r2SCAN predicts that Ir₄Sr₁₁O₂₄ [I4₁/a, no. 88] has an energy of formation of -2.21 eV/atom. r2SCAN predicts that AlCs₈O₄ [I4/mcm, no. 140] has an energy of formation of -1.43 eV/atom. r²SCAN+rVV10 predicts that YbRbCl₃ [P6₃/mmc, no. 194] has an energy of formation of -2.50 eV/atom. r2SCAN predicts that Tb₂OS₂ [P2₁/c, no. 14] has an energy of formation of -2.97 eV/atom. optB86b-vdW predicts that PbAg₄ [C2/m, no. 12] (remark: doubtful: it includes the strain energy of another functional's geometry) has an energy of formation of 0.06 eV/atom. r2SCAN predicts that ZrPd₃Rb₂S₆ [Fmmm, no. 69] has an energy of formation of -1.18 eV/atom. r²SCAN+rVV10 predicts that Tl4HoEr3S8 [R-3m] has an energy of formation of -1.74 eV/atom. optB86b-vdW predicts that GaCu₂CaGe [I4mm, no. 107] has an energy of formation of -0.37 eV/atom. r2SCAN predicts that AuCo₂Y₆ [Immm, no. 71] has an energy of formation of -0.25 eV/atom. r²SCANh predicts that SnHf₃O₈ [P1, no. 1] has an energy of formation of -3.31 eV/atom. r²SCAN+rVV10 predicts that IrPbRbCl₆ [P3̄1c, no. 163] has an energy of formation of -1.29 eV/atom. r2SCAN gives V [Pm3̄n, no. 223] an energy of formation of 0.04 eV/atom. r2SCAN gives Y4As2PS [P2/m] an energy of formation of -1.99 eV/atom. r²SCAN+U gives IrNiSr₂O₆ [C2/m, no. 12] an energy of formation of -2.01 eV/atom. PET-OMAD-S (machine-learned potential) gives AuMgRbS₂ [Cmme, no. 67] an energy of formation of -1.02 eV/atom. HSE06 predicts that MoTe₂F [R3̄m, no. 166] (remark: doubtful: it includes the strain energy of another functional's geometry) has an energy of formation of -0.33 eV/atom. r²SCAN+rVV10 gives LiCs₂HSe [Amm2, no. 38] an energy of formation of -0.92 eV/atom. r2SCAN predicts that NiMnSc₆ [Pmc2₁, no. 26] has an energy of formation of -0.12 eV/atom. r²SCAN+rVV10 predicts that Cu₃ZrSi₂ [C2/m, no. 12] has an energy of formation of -0.41 eV/atom. PBEsol gives Au3Al2 [Pnma] an energy of formation of -0.37 eV/atom. HSE06+D3 predicts that ZnPo [F4̄3m, no. 216] has an energy of formation of -0.27 eV/atom. HSE06 predicts that GaLuSe₂ [R3̄m, no. 166] has an energy of formation of -1.37 eV/atom. HSE06 gives AlIn₄P₂Sb₃ [C2, no. 5] (remark: doubtful: it includes the strain energy of another functional's geometry) an energy of formation of -0.28 eV/atom. HSE06 gives SnGd₃C [Pm3̄m, no. 221] (remark: doubtful: it includes the strain energy of another functional's geometry) an energy of formation of -0.64 eV/atom.